DFT results

1. NpCs3O2Cl4(1 1 -1) surface (space group No. 15), outermost layer Cs2Cl, subsurface 2 Cl: r2SCAN+rVV10 calculated surface electronic gap 1.83 eV
2. TaScO4(0 1 0) surface (space group No. 30), outermost layer O, subsurface O and ScTa: r2SCAN calculated surface electronic gap 3.53 eV